Computed values

According to SCAN, Rb2Ca2SbBi in P4mm has a volume of the unit cell (Z = 1) of 251.2 Å³.
According to DFT (PBE), FeB-type NiY in Pnma has a cell volume V (8 atoms) of 162.4 Å³.
At the DFT (PBE) level, SrLa3Sb2 in P4/nmm shows a unit cell volume (Z = 2) of 408.0 Å³.
At the DFT-LDA level, B2NP in P-6m2 shows a cell volume of 46.56 Å³, a number of formula units Z of 1 and a volume per atom of 11.64 Å³.
At the r2SCAN meta-GGA level, Sc6ZrTa in Pmm2 shows a unit cell volume (Z = 1) of 184.9 Å³.
According to r²SCAN+D3(BJ), SbN2F5 in Immm (remark: doubtful: two programs disagree under rev-vdW-DF2) has a unit cell volume of 256.8 Å³ and a number of atoms in the cell of 16.
At the DFT (PBEsol) level, AlCuS4Zn2 in I-42m shows a volume of the conventional unit cell (Z = 2) of 299.3 Å³ and a volume per atom of 18.71 Å³.
At the HSE06+D3 level, AsAuSi in R-3 shows a unit cell volume (hexagonal axes) of 1139 Å³, a number of atoms in the cell of 54 and a volume per atom of 21.09 Å³.